Simulation summary

Calculations on La6Bi2AsTe3 [C2/m] with r2SCAN+rVV10 yield an EFG tensor eigenvalue V_zz for Bi of 3.64 ×10²¹ V/m², an EFG asymmetry parameter η at the Bi site of 0.14, a magnitude of C_Q(Bi) of 37.1 MHz, a position of the highest-frequency peak in the bismuth NQR spectrum of 6.18 MHz, an EFG tensor eigenvalue V_zz for As of -1.34 ×10²¹ V/m² and an EFG asymmetry parameter η at the As site of 0.62.
Calculations on La6Bi3SbSe2 [C2/m] with r2SCAN+rVV10 yield an EFG tensor eigenvalue V_zz for Sb of -2.16 ×10²¹ V/m², an EFG asymmetry parameter η at the Sb site of 0.13, a magnitude of C_Q(Sb) of 28.4 MHz, a position of the highest-frequency peak in the antimony NQR spectrum of 8.48 MHz, an EFG tensor eigenvalue V_zz for Se of -1.42 ×10²¹ V/m² and an EFG asymmetry parameter η at the Se site of 0.08.
Calculations on GaNb4Te8 [R3m] with r2SCAN+rVV10 yield an EFG tensor eigenvalue V_zz for Ga of -1.32 ×10²¹ V/m², an EFG asymmetry parameter η at the Ga site of 0.00, a magnitude of C_Q(Ga) of 5.46 MHz and a position of the highest-frequency peak in the gallium NQR spectrum of 2.73 MHz.
With DFT-r2SCAN, we obtain for SrRhAl9 [P63/mmc] an EFG tensor eigenvalue V_zz for Sr of -1.75 ×10²¹ V/m², an EFG asymmetry parameter η at the Sr site of 0.00, a magnitude of C_Q(Sr) of 12.9 MHz, a position of the highest-frequency peak in the strontium NQR spectrum of 2.15 MHz, an EFG tensor eigenvalue V_zz for Rh of -0.90 ×10²¹ V/m² and an EFG asymmetry parameter η at the Rh site of 0.00.
Calculations on Cs2RbSn2Br7 [I4/mmm] with r2SCAN+rVV10 yield an EFG tensor eigenvalue V_zz for Cs of -2.95 ×10²¹ V/m², an EFG asymmetry parameter η at the Cs site of 0.00, a magnitude of C_Q(Cs) of 0.245 MHz, a position of the highest-frequency peak in the cesium NQR spectrum of 0.052 MHz, an EFG tensor eigenvalue V_zz for Rb of 0.54 ×10²¹ V/m² and an EFG asymmetry parameter η at the Rb site of 0.00.
Calculations on Ac2AgOsO8 [P-1] with DFT-r2SCAN yield an EFG tensor eigenvalue V_zz for Ac of -27.1 ×10²¹ V/m².
Calculations on TiCuGa2 [P4/mmm] with DFT-r2SCAN yield an EFG tensor eigenvalue V_zz for Ti of 0.50 ×10²¹ V/m², an EFG asymmetry parameter η at the Ti site of 0.00, a magnitude of C_Q(Ti) of 3.00 MHz, a position of the highest-frequency peak in the titanium NQR spectrum of 0.643 MHz, an EFG tensor eigenvalue V_zz for Cu of 2.78 ×10²¹ V/m² and an EFG asymmetry parameter η at the Cu site of 0.00.
With r2SCAN+rVV10, we obtain for CeOBr2 [P63/mmc] an EFG tensor eigenvalue V_zz for Br of 8.44 ×10²¹ V/m², an EFG asymmetry parameter η at the Br site of 0.00, a magnitude of C_Q(Br) of 63.0 MHz and a position of the highest-frequency peak in the bromine NQR spectrum of 31.5 MHz.
With r2SCAN+rVV10, we obtain for Y3BBi [Cmmm] an EFG tensor eigenvalue V_zz for B of -0.15 ×10²¹ V/m², an EFG asymmetry parameter η at the B site of 0.05, a magnitude of C_Q(B) of 0.149 MHz, a position of the highest-frequency peak in the boron NQR spectrum of 0.075 MHz, an EFG tensor eigenvalue V_zz for Bi of 6.51 ×10²¹ V/m² and an EFG asymmetry parameter η at the Bi site of 0.20.
With DFT-r2SCAN, we obtain for BaAg3In2 [Cmcm] an EFG tensor eigenvalue V_zz for Ba of 3.44 ×10²¹ V/m², an EFG asymmetry parameter η at the Ba site of 0.90, a magnitude of C_Q(Ba) of 19.6 MHz, a position of the highest-frequency peak in the barium NQR spectrum of 11.1 MHz, an EFG tensor eigenvalue V_zz for In of 5.02 ×10²¹ V/m² and an EFG asymmetry parameter η at the In site of 0.76.
With r2SCAN+rVV10, we obtain for LaIn3Te4 [R-3m] an EFG tensor eigenvalue V_zz for La of -0.34 ×10²¹ V/m², an EFG asymmetry parameter η at the La site of 0.00, a magnitude of C_Q(La) of 1.67 MHz and a position of the highest-frequency peak in the lanthanum NQR spectrum of 0.359 MHz.
With r2SCAN+U, we obtain for KCdUCl6 [P-31c] an EFG tensor eigenvalue V_zz for K of -0.142 ×10²¹ V/m², an EFG asymmetry parameter η at the K site of 0.00, a magnitude of C_Q(K) of 0.207 MHz, a position of the highest-frequency peak in the potassium NQR spectrum of 0.103 MHz, an EFG tensor eigenvalue V_zz for Cd of -0.184 ×10²¹ V/m² and an EFG asymmetry parameter η at the Cd site of 0.00.
With DFT-r2SCAN, we obtain for CaV2O6 (calcium metavanadate) [P-31m] an EFG tensor eigenvalue V_zz for Ca of -1.22 ×10²¹ V/m², an EFG asymmetry parameter η at the Ca site of 0.00, a magnitude of C_Q(Ca) of 1.20 MHz, a position of the highest-frequency peak in the calcium NQR spectrum of 0.258 MHz, an EFG tensor eigenvalue V_zz for V of -0.72 ×10²¹ V/m² and an EFG asymmetry parameter η at the V site of 0.00.
Calculations on Tl3Mg2SnCl9 [P-3m1] with r2SCAN+rVV10 yield an EFG tensor eigenvalue V_zz for Mg of 0.106 ×10²¹ V/m², an EFG asymmetry parameter η at the Mg site of 0.00, a magnitude of C_Q(Mg) of 0.510 MHz, a position of the highest-frequency peak in the magnesium NQR spectrum of 0.153 MHz, an EFG tensor eigenvalue V_zz for Sn of -2.29 ×10²¹ V/m² and an EFG asymmetry parameter η at the Sn site of 0.00.
With r2SCAN+rVV10, we obtain for C13H9ClF5N [Pc] an EFG tensor eigenvalue V_zz for N of -3.20 ×10²¹ V/m², an EFG asymmetry parameter η at the N site of 0.88, a magnitude of C_Q(N) of 1.58 MHz, a position of the highest-frequency peak in the nitrogen NQR spectrum of 1.53 MHz, an EFG tensor eigenvalue V_zz for Cl of -3.90 ×10²¹ V/m² and an EFG asymmetry parameter η at the Cl site of 0.61.
With DFT-r2SCAN, we obtain for Zr9Nb4O3 [P63/mmc] an EFG tensor eigenvalue V_zz for O of 1.11 ×10²¹ V/m², an EFG asymmetry parameter η at the O site of 0.10, a magnitude of C_Q(O) of 0.688 MHz and a position of the highest-frequency peak in the oxygen NQR spectrum of 0.206 MHz.
With DFT-r2SCAN, we obtain for Ca2AlF8 [C2/m] an EFG tensor eigenvalue V_zz for Ca of -1.77 ×10²¹ V/m², an EFG asymmetry parameter η at the Ca site of 0.33, a magnitude of C_Q(Ca) of 1.74 MHz, a position of the highest-frequency peak in the calcium NQR spectrum of 0.370 MHz, an EFG tensor eigenvalue V_zz for Al of 1.69 ×10²¹ V/m² and an EFG asymmetry parameter η at the Al site of 0.13.
With DFT-r2SCAN, we obtain for Pd3Ga [I4/mcm] an EFG tensor eigenvalue V_zz for Ga of -4.44 ×10²¹ V/m², an EFG asymmetry parameter η at the Ga site of 0.00, a magnitude of C_Q(Ga) of 18.3 MHz and a position of the highest-frequency peak in the gallium NQR spectrum of 9.17 MHz.
With DFT-r2SCAN, we obtain for ZrSnO4 [C2/c] an EFG tensor eigenvalue V_zz for Zr of -7.20 ×10²¹ V/m², an EFG asymmetry parameter η at the Zr site of 0.06, a magnitude of C_Q(Zr) of 30.6 MHz, a position of the highest-frequency peak in the zirconium NQR spectrum of 9.18 MHz, an EFG tensor eigenvalue V_zz for Sn of -8.99 ×10²¹ V/m² and an EFG asymmetry parameter η at the Sn site of 0.19.
Calculations on TiCuSi2 [I4/mmm] with DFT-r2SCAN yield an EFG tensor eigenvalue V_zz for Ti of 1.32 ×10²¹ V/m², an EFG asymmetry parameter η at the Ti site of 0.00, a magnitude of C_Q(Ti) of 7.91 MHz, a position of the highest-frequency peak in the titanium NQR spectrum of 1.69 MHz, an EFG tensor eigenvalue V_zz for Cu of 1.83 ×10²¹ V/m² and an EFG asymmetry parameter η at the Cu site of 0.00.
With DFT-r2SCAN, we obtain for Gd2CuO4 (gadolinium cuprate) [I4/mmm] an EFG tensor eigenvalue V_zz for Gd of 3.94 ×10²¹ V/m², an EFG asymmetry parameter η at the Gd site of 0.00, a magnitude of C_Q(Gd) of 121 MHz, a position of the highest-frequency peak in the gadolinium NQR spectrum of 60.6 MHz, an EFG tensor eigenvalue V_zz for Cu of -0.73 ×10²¹ V/m² and an EFG asymmetry parameter η at the Cu site of 0.00.
Calculations on RhPt3B2 [C2/m] with DFT-r2SCAN yield an EFG tensor eigenvalue V_zz for Rh of -9.17 ×10²¹ V/m² and an EFG asymmetry parameter η at the Rh site of 0.24.
With r2SCAN+rVV10, we obtain for TlGdTe2 [R-3m] an EFG tensor eigenvalue V_zz for Te of 3.63 ×10²¹ V/m² and an EFG asymmetry parameter η at the Te site of 0.00.
With DFT-r2SCAN, we obtain for Hf3Ti2As3 [P63/mcm] an EFG tensor eigenvalue V_zz for Hf of -8.31 ×10²¹ V/m², an EFG asymmetry parameter η at the Hf site of 0.10, a magnitude of C_Q(Hf) of 677 MHz, a position of the highest-frequency peak in the hafnium NQR spectrum of 145 MHz, an EFG tensor eigenvalue V_zz for Ti of -1.87 ×10²¹ V/m² and an EFG asymmetry parameter η at the Ti site of 0.00.
With DFT-r2SCAN, we obtain for Ti2NbAuC [P4/mmm] an EFG tensor eigenvalue V_zz for Ti of -11.2 ×10²¹ V/m², an EFG asymmetry parameter η at the Ti site of 0.23, a magnitude of C_Q(Ti) of 67.0 MHz, a position of the highest-frequency peak in the titanium NQR spectrum of 14.3 MHz, an EFG tensor eigenvalue V_zz for Nb of -23.4 ×10²¹ V/m² and an EFG asymmetry parameter η at the Nb site of 0.00.
Calculations on Ca2Ir4GaGe3 [P-4m2] with DFT-r2SCAN yield an EFG tensor eigenvalue V_zz for Ca of 0.86 ×10²¹ V/m², an EFG asymmetry parameter η at the Ca site of 0.14, a magnitude of C_Q(Ca) of 0.845 MHz, a position of the highest-frequency peak in the calcium NQR spectrum of 0.181 MHz, an EFG tensor eigenvalue V_zz for Ga of -2.30 ×10²¹ V/m² and an EFG asymmetry parameter η at the Ga site of 0.00.
Calculations on Na4AgCu3F12 [Im-3] with r2SCAN+U yield an EFG tensor eigenvalue V_zz for Na of 0.51 ×10²¹ V/m², an EFG asymmetry parameter η at the Na site of 0.00, a magnitude of C_Q(Na) of 1.28 MHz, a position of the highest-frequency peak in the sodium NQR spectrum of 0.638 MHz, an EFG tensor eigenvalue V_zz for Ag of 0.00 ×10²¹ V/m² and an EFG tensor eigenvalue V_zz for Cu of -16.1 ×10²¹ V/m².
With DFT-r2SCAN, we obtain for antiperovskite Ca3PbO [Pm-3m] an EFG tensor eigenvalue V_zz for Ca of -3.04 ×10²¹ V/m², an EFG asymmetry parameter η at the Ca site of 0.00, a magnitude of C_Q(Ca) of 3.00 MHz, a position of the highest-frequency peak in the calcium NQR spectrum of 0.642 MHz, an EFG tensor eigenvalue V_zz for Pb of 0.00 ×10²¹ V/m² and an EFG tensor eigenvalue V_zz for O of 0.00 ×10²¹ V/m².
With DFT-r2SCAN, we obtain for V3CrC [C2/m] an EFG tensor eigenvalue V_zz for Cr of 3.50 ×10²¹ V/m², an EFG asymmetry parameter η at the Cr site of 0.44, a magnitude of C_Q(Cr) of 12.7 MHz, a position of the highest-frequency peak in the chromium NQR spectrum of 6.55 MHz, an EFG tensor eigenvalue V_zz for C of -0.71 ×10²¹ V/m² and an EFG asymmetry parameter η at the C site of 0.98.
With r2SCAN+rVV10, we obtain for Cs2PuO5 [P4/mmm] an EFG tensor eigenvalue V_zz for Cs of 10.8 ×10²¹ V/m², an EFG asymmetry parameter η at the Cs site of 0.68, a magnitude of C_Q(Cs) of 0.899 MHz and a position of the highest-frequency peak in the cesium NQR spectrum of 0.183 MHz.
With DFT-r2SCAN, we obtain for Pd4Au3Sb [I4/mmm] an EFG tensor eigenvalue V_zz for Pd of 5.03 ×10²¹ V/m², an EFG asymmetry parameter η at the Pd site of 0.45, a magnitude of C_Q(Pd) of 80.2 MHz, a position of the highest-frequency peak in the palladium NQR spectrum of 23.2 MHz, an EFG tensor eigenvalue V_zz for Sb of 6.32 ×10²¹ V/m² and an EFG asymmetry parameter η at the Sb site of 0.00.
Calculations on RuPd2Pt8 [C2/m] with DFT-r2SCAN yield an EFG tensor eigenvalue V_zz for Ru of -1.18 ×10²¹ V/m², a magnitude of C_Q(Ru) of 13.1 MHz, a position of the highest-frequency peak in the ruthenium NQR spectrum of 3.90 MHz and an EFG asymmetry parameter η at the Pd site of 1.